Simulation summary

tetragonal CaPd$_6$Al in P4/mmm, no. 123; r2SCAN; volume of the conventional unit cell 127.7 Å³; number of formula units Z 1
triclinic BaSiAs$_3$ in P1, no. 1; r²SCAN+rVV10; volume of the conventional unit cell 274.5 Å³; number of atoms in the cell 10
orthorhombic PtNiSi$_2$ in Pmn2$_1$, no. 31; AM05; volume of the conventional unit cell 106.7 Å³; number of formula units Z 2
cubic LiCu$_2$Ge in Fm$\bar{3}$m, no. 225; PET-OMat-S (machine-learned potential); volume of the conventional unit cell (Z = 4) 204.5 Å³; volume per atom 12.78 Å³
CdFeF4 in C2/c; r²SCAN+U; volume of the conventional unit cell (24 atoms) 302.4 Å³
tetragonal KRbSn$_2$I$_6$ in P4/mmm, no. 123; PBE; volume of the conventional unit cell (10 atoms) 493.1 Å³
Li2RaGeTeSe3 in Cm; HSE06; volume of the conventional unit cell 453.8 Å³; number of formula units Z 2
rock-salt AgCl in Fm-3m; HSE06; volume of the conventional unit cell 176.2 Å³; number of formula units Z 4
cubic YZn$_2$In in Fm$\bar{3}$m, no. 225; r2SCAN; volume of the conventional unit cell (16 atoms) 318.4 Å³
tetragonal ThIr$_2$Ge$_2$ in P4/nmm, no. 129; r2SCAN; volume of the conventional unit cell 183.5 Å³; number of atoms in the cell 10; volume per atom 18.35 Å³
AgCuHgSnS4 in I-4; PET-OMAD-S (machine-learned potential); volume of the conventional unit cell (16 atoms) 356.5 Å³
monoclinic Zn in C2/m, no. 12; HSE06; volume of the conventional unit cell (6 atoms) 91.85 Å³